Calculated properties

According to r2SCAN+rVV10, monoclinic ordered MnGaAlTe₃.₅Se₀.₅ [Pm, no. 6] has a cell volume of 425.9 Å³ and a number of atoms in the cell of 14. According to rVV10, rhombohedral CrTeBr [R3m, no. 160] has a volume of the unit cell (hexagonal axes) of 243.4 Å³ and a number of formula units Z of 3. According to r2SCAN, rhombohedral Rh₂NiY [R-3m, no. 166] has a unit-cell volume (hexagonal axes) of 580.3 Å³ and a number of atoms in the cell of 36. At the r2SCAN level, orthorhombic CaCdBeSO₄F₄ [Amm2, no. 38] shows a unit cell volume of 289.9 Å³, a number of formula units Z of 2 and a volume per atom of 12.08 Å³. At the r2SCAN level, hexagonal HfB₂ shows a unit cell volume (Z = 1) of 29.57 Å³ and a volume per atom of 9.858 Å³. At the HSE06 level, α-PbO2-type SnO₂ [Pbcn, no. 60] shows a unit-cell volume (12 atoms) of 142.0 Å³. At the r2SCAN level, orthorhombic Co₂FeB [Pnma, no. 62] shows a cell volume V of 152.2 Å³ and a number of atoms in the cell of 16. According to PET-OMat-S (machine-learned potential), Ga2PSb [P4/mmm] has a volume of the unit cell of 84.08 Å³ and a number of atoms in the cell of 4.